Formula, Space group, Method, Transverse speed of sound in a polycrystal [km/s], Elastic Debye temperature [K]
Cu3Ni2Rh3, Amm2, SevenNet-l3i5 (machine-learned potential), 2.347, 338.0
GeMo2Nb4Si3, Immm, PET-OMat-S (machine-learned potential), 3.713, 490.4